Calculated properties

Formula & Space group & Method & Net moment [μB/formula unit] \\
\hline
Tl2GeTe5 & P4/mbm & r2SCAN+rVV10 & 0.00 \\